r²SCAN predicts that Cu2 O4 Zr1 in R3̄m has a total spin moment of 0.00 μB per formula unit.

r2SCAN+rVV10 gives Hf3 Li4 S8 in R3̄m a magnetic moment of 0.00 μB per formula unit.

r²SCAN gives AgMnF5 in C2/c (remark: the magnetic order is undecided) a total magnetic moment per formula unit of 0.00 μB.

r²SCAN predicts that Mn6SiGeC2 in I-42m (remark: another spin order may be lower) has a net moment of 14.73 μB/formula unit.

r2SCAN+rVV10 gives CsY10O10 in I4/mmm a net moment of 0.00 μB/formula unit.

r²SCAN predicts that DyCoSi3 in P-6m2 (remark: 4f moments left out) has a net moment of 0.00 μB/formula unit.

PW91 gives Ba1 Pb1 Se6 V2 in P6̄m2 (remark: another spin order may be lower) a magnetic moment of 1.52 μB/formula unit.

r²SCAN gives B2 Ru3 Ti1 in P3m1 a total magnetic moment of 0.00 μB per formula unit.

GGA-PBE predicts that Co1 Mn2 O6 Sn1 in R3 (remark: another spin order may be lower) has a net magnetisation per formula unit of 9.0 Bohr magnetons.

r2SCAN+U gives Fe1 H1 Li3 O8 P2 in P1̄ a net magnetisation per formula unit of 0.00 Bohr magnetons.

PBEsol+SOC gives Al2 Co3 V1 in P4/mmm (remark: other calculations of this phase find no net moment) a magnetic moment of 2.13 μB per formula unit.

r²SCAN predicts that Al2 Ir1 O5 in Cmcm has a net magnetic moment of 0.00 μB per formula unit.

GGA-PBEsol predicts that Sr2ZrRuO6 in I4/m (remark: another spin order may be lower) has a magnetic moment per formula unit of 1.98 μB.

r²SCAN predicts that Sb1 Se4 V1 in P6̄m2 (remark: another spin order may be lower) has a magnetic moment of 1.00 μB/formula unit.

GGA-PBE gives Co1 Pd1 in C2/m (remark: another spin order may be lower) a total magnetic moment of 2.20 μB per formula unit.

r²SCAN gives CeNH in P4/nmm a M_tot of 0.00 μB per formula unit.

r²SCAN gives Cu2 O10 Se2 Tl1 in C2/m a total magnetic moment of 1.00 μB/formula unit.

r2SCAN+rVV10 gives Cd1 Hg1 Te2 in R3m a M_tot of 0.00 μB per formula unit.

r²SCAN predicts that Ga3 V1 Zn3 in R3̄m has a magnetic moment of 0.00 μB per formula unit.

MS-PBEl predicts that Au3 Bi1 Co2 In2 in Pmm2 (remark: another spin order may be lower) has a net magnetisation per formula unit of 3.25 Bohr magnetons.

r²SCAN predicts that Ni1 Si3 Sr1 in I4mm has a magnetic moment of 0.00 μB/formula unit.

r2SCAN+U gives LiAgUBr6 in Pnn2 a magnetic moment of 2.00 μB/formula unit.

r²SCAN predicts that Co2 Ga4 Mn1 in Immm has a total magnetic moment per formula unit of 0.00 μB.

r²SCAN gives Pt1 S2 Se2 V1 in C2/m (remark: another spin order may be lower) a net magnetic moment of 1.22 μB/formula unit.